{"formula": "La2CoNiS6", "sg": "R-3", "xc": "DFT-PBE", "remark": "another spin order may be lower", "total magnetic moment [μB per formula unit]": 0.97}
{"formula": "B2Ca3Ni6Si", "sg": "R-3m", "xc": "DFT-r2SCAN", "total magnetic moment [μB per formula unit]": 0.00}